Calculated properties

Within DFT (PBEsol), CuNiSnSe₄ [Imma, #74] is found to have a cell volume (Z = 4) of 577.5 Å³ and a volume per atom of 20.63 Å³.
Within r2SCAN+rVV10, BaNi₂F₆ [P3̄1m, #162] is found to have a cell volume (9 atoms) of 134.2 Å³.
Within DFT-LDA, ordered Ga₀.₅Al₀.₅As₀.₂₅P₀.₇₅ [Pm, #6] is found to have a cell volume of 165.0 Å³ and a number of atoms in the cell of 8.
Within MACE-MPA-0 (machine-learned potential), V8CrW3 [C2/m] is found to have a cell volume (Z = 2) of 338.6 Å³.
PdPtSb₂ [P3̄m1, #164] was studied in DFT (PBEsol), where its cell volume (Z = 1) equals 81.52 Å³.
CmPN₃ [P2₁, #4] was studied in DFT (r2SCAN), where its cell volume (10 atoms) equals 132.2 Å³.
Within rigid-ion Morse (force field), Mg₂ZnO₃ [I4/mmm, #139] is found to have a cell volume (12 atoms) of 112.4 Å³.
lithium zinc nitride [F4̄3m, #216] was studied in r2SCAN+rVV10, where its cell volume equals 114.1 Å³ and its number of formula units Z equals 4.
CaMg₂F₆ [P3̄1m, #162] was studied in DFT (r2SCAN), where its cell volume (Z = 1) equals 112.1 Å³.
PtPd₂Zn₆ [C2/m, #12] was studied in HISS, where its cell volume equals 255.4 Å³ and its number of formula units Z equals 2.
MgTeMoO₆ [P2₁2₁2, #18] was studied in rev-vdW-DF2, where its cell volume equals 237.0 Å³ and its number of formula units Z equals 2.
AgSbSe [Pnma, #62] was studied in r2SCAN+rVV10, where its cell volume (12 atoms) equals 346.6 Å³.
As₄SeS₃Br₄ [Cm, #8] was studied in HSE06+D3, where its cell volume (Z = 2) equals 663.6 Å³ and its volume per atom equals 27.65 Å³.
Within r2SCAN+rVV10, NaTlZnCl4 [P21/m] is found to have a cell volume (Z = 2) of 361.3 Å³.
SnTaS2 [P63/mmc] was studied in DFT (PBEsol), where its cell volume (8 atoms) equals 163.3 Å³.
paramontroseite vanadium dioxide was studied in r2SCAN+U, where its cell volume (Z = 4) equals 128.9 Å³.
magnesium zirconate [I4/mcm, #140] was studied in PET-OMat-S (machine-learned potential), where its cell volume (20 atoms) equals 254.1 Å³.
Within DFT-LDA, SrVO₂Se [P4/mmm, #123] is found to have a cell volume (Z = 1) of 74.05 Å³.
Al₆P₅As [R3, #146] was studied in GFN1-xTB (tight binding), where its cell volume (hexagonal axes, 36 atoms) equals 771.9 Å³ and its volume per atom equals 21.44 Å³.
Within DFT (PBE), CoAgNi₂Ge₄ [Pm, #6] is found to have a cell volume (Z = 1) of 119.7 Å³.
Ga7N3SbAs3 [R3] was studied in DFT (PBEsol), where its cell volume (hexagonal axes, Z = 3) equals 735.6 Å³.
Within DFT (r2SCAN), Ca₂CdAsSb [Cmc2₁, #36] is found to have a cell volume (20 atoms) of 561.4 Å³.
FeB-type hafnium monoboride was studied in DFT (r2SCAN), where its cell volume (Z = 4) equals 103.3 Å³ and its volume per atom equals 12.91 Å³.
Within LAK, Ag₂MgPb [P6₃/mmc, #194] is found to have a cell volume of 197.7 Å³, a number of atoms in the cell of 8 and a volume per atom of 24.71 Å³.